Simulation summary

Q: What does PBEsol give for tetragonal ZrLi intermetallic in P4/nmm, no. 129?
A: The cell volume (4 atoms) is 83.64 Å³.

Task: estimate the PBEsol result for MnNi2Al3 in P4/mmm.
Answer: cell volume 72.02 Å³ and number of atoms in the cell 6

Task: estimate the PBE+U result for triclinic K4CoSi2O7 in P-1, no. 2.
Answer: cell volume (Z = 1) 248.1 Å³

Task: estimate the PBEsol result for tetragonal CuAl2AsSe2 in I-4m2, no. 119.
Answer: cell volume (12 atoms) 262.5 Å³